Calculated properties

Ba2SrCaCu (P4/mmm) / DFT-r2SCAN / unscreened Drude plasma energy: 2.42 eV / lowest principal unscreened plasma frequency: 2.36 eV / lowest plasmon energy ħω_pl: 7.26 eV / LSPR quality factor −ε′/ε″ (λ = 633 nm): 1.2 / solar energy absorption of an opaque layer: 38 % / fraction of daylight transmitted by a 10-nm-thick film: 58 %
RbOsIrP2 (I-4m2) / DFT-r2SCAN / unscreened Drude plasma energy: 2.91 eV / lowest principal unscreened plasma frequency: 0.78 eV / lowest plasmon energy ħω_pl: 0.89 eV / width of the transparency window above the plasmon: 0.00 eV / solar energy absorption of an opaque layer: 63 % / fraction of daylight transmitted by a 10-nm-thick film: 35 %